First-principles data

HSE06 gives Pt2Ge2TeSe in P21 (-1% uniaxial strain along [010]) a V/N of 19 Å³/atom.